First-principles data

| Compound | Space group | Theory | Result |
|---|---|---|---|
| Sc2Co | I4/mcm, #140 | PBEsol | volume of the conventional unit cell (Z = 4) 214.2 Å³ |
| VRuNiAu | Pmmm, #47 | PBEsol | volume of the conventional unit cell 52.96 Å³; number of formula units Z 1 |
| ZrCu7In5 | Imm2, #44 | r2SCAN | volume of the conventional unit cell (Z = 2) 419.6 Å³ |
| MoWO5 | I4mm, #107 | MACE-MPA-0 (machine-learned potential) | volume of the conventional unit cell (Z = 2) 263.9 Å³ |
| PbSO3 | P21/m | HSE06 | volume of the conventional unit cell (10 atoms) 150.1 Å³; volume per atom 15.01 Å³ |
| PdSi2 | Fm-3m, #225 | r2SCAN | volume of the conventional unit cell (12 atoms) 192.0 Å³; volume per atom 16.00 Å³ |
| WNb2MoAs4 | Pmm2, #25 | PET-OMAD-S (machine-learned potential) | volume of the conventional unit cell 131.4 Å³; number of formula units Z 1 |
| Ti4Ta7Mn | P42/mmc, #131 | r2SCAN | volume of the conventional unit cell (24 atoms) 424.6 Å³ |
| SrB3O4(OH)3 | P21/c, #14 | r2SCAN | volume of the conventional unit cell 523.0 Å³; number of atoms in the cell 56; volume per atom 9.340 Å³ |
| dysprosium disulfide (DyS2) | P21/c, #14 | r2SCAN+rVV10 | volume of the conventional unit cell (12 atoms) 237.1 Å³ |
| C11H8Cl2N2OZn | C2/c, #15 | r2SCAN+rVV10 | volume of the conventional unit cell 1149 Å³; number of formula units Z 4 |
| Cu3VSe3Te | R3m, #160 | optB88-vdW | volume of the conventional unit cell (hexagonal axes, Z = 3) 561.2 Å³ |